Computed values

crystal & symmetry & functional & result \\
\hline
Cs2CoS2 & #72 & r2SCAN+rVV10 & total magnetic moment per atom 0.00 μB per atom \\
MgTi7V7O24(SO4) & P1 & r2SCAN+U & mass density 3.70 g/cm³; E_hull (compound itself excluded from the hull) 111 meV per atom \\